Calculated properties

CaPt$_{2}$B$_{2}$C [I4/mmm, tetragonal]
functional: DFT-r2SCAN
shear modulus G: 74.9 GPa
tensile modulus: 199 GPa
Poisson's ratio ν: 0.33
ρ: 9.93 g/cm^3
bulk modulus: 190 GPa
universal anisotropy factor A$_{U}$: 0.81

K$_{2}$UO$_{4}$ [I4/mmm, tetragonal]
functional: DFT-r2SCAN
shear modulus G: 31 GPa
tensile modulus: 80 GPa

Y$_{2}$Nb$_{3}$Si$_{4}$ [P4$_{1}$2$_{1}$2, tetragonal]
functional: DFT-r2SCAN
shear modulus G: 103 GPa
tensile modulus: 250 GPa
Poisson's ratio ν: 0.22
ρ: 5.82 g/cm^3
bulk modulus: 146 GPa
universal anisotropy factor A$_{U}$: 0.05

La$_{6}$C$_{2}$NSe$_{3}$ [C2/m, monoclinic]
functional: DFT-r2SCAN
shear modulus G: 46.6 GPa
tensile modulus: 119 GPa
Poisson's ratio ν: 0.28
ρ: 6.33 g/cm^3
bulk modulus: 88.0 GPa
universal anisotropy factor A$_{U}$: 0.46

Sr$_{2}$Rh$_{5}$B$_{4}$ [Fmmm, orthorhombic]
functional: DFT-r2SCAN
shear modulus G: 87 GPa
tensile modulus: 221 GPa

Y$_{2}$Ru$_{3}$IrGe$_{4}$ [P-4m2, tetragonal]
functional: DFT-r2SCAN
shear modulus G: 73.9 GPa
tensile modulus: 191 GPa
Poisson's ratio ν: 0.29
ρ: 9.09 g/cm^3
bulk modulus: 151 GPa
universal anisotropy factor A$_{U}$: 0.13

TiMnRhSi [F-43m, cubic]
functional: DFT-r2SCAN
shear modulus G: 133 GPa
tensile modulus: 337 GPa
Poisson's ratio ν: 0.27
ρ: 7.73 g/cm^3
bulk modulus: 240 GPa
universal anisotropy factor A$_{U}$: 0.02

Rh$_{2}$SnBi [P-6m2, hexagonal]
functional: DFT-r2SCAN
shear modulus G: 52.3 GPa
tensile modulus: 139 GPa
Poisson's ratio ν: 0.33
ρ: 11.1 g/cm^3
bulk modulus: 138 GPa
universal anisotropy factor A$_{U}$: 1.3